Within r²SCAN+rVV10, Sr$_{6}$PdP (strontium palladium phosphide) in No. 12 is found to have a saturation magnetisation μ_0M_s of 0.028 T and a spin polarization ratio at the Fermi level of -1 %.
BaCo2Si2 in I4/mmm was studied in PET-OMat-S (machine-learned potential), where its softest optical mode frequency at q = 0 (negative if unstable) equals 110.3 cm^-1.
Sr$_{2}$Pd$_{3}$PtSi$_{4}$ (strontium palladium platinum silicide) in No. 115 was studied in r2SCAN, where its real permittivity ε′ at 633 nm equals -11 and its imaginary part of the dielectric function at 633 nm equals 10.
Within r²SCAN+rVV10, KCdAcCl$_{6}$ (potassium cadmium actinium chloride) in No. 163 is found to have a V/N of 31.8 Å³ per atom.